Simulation summary

r2SCAN+rVV10 run on CaYCuTe3 [#11] finished: Bader partial charge averaged over Ca sites = 1.48 e, Bader partial charge averaged over Y sites = 1.85 e, Bader partial charge averaged over Cu sites = 0.13 e, Bader partial charge averaged over Te sites = -1.15 e
r2SCAN+U shifted to the HSE06 gap run on Ra2YMoO6 [#71] finished: theoretical optical absorption onset relative to E_g = 0.56 eV, energy at which direct absorption first reaches 10 per micrometre = 1.65 eV, α at 589 nm (direct transitions only) = 0.50 per μm, ideal solar cell efficiency for a 0.5 μm thick absorber with direct absorption only = 10.5 %
DFT (r2SCAN) run on Ca2Ni4PtAs3 [P-4m2] finished: optical dielectric constant (real part, 633 nm) = -5.6, optical dielectric constant (imaginary part, 633 nm) = 15
AM05 run on MgIn2SeSTe2 [#1] finished: volume per atom = 31.4 Å³/atom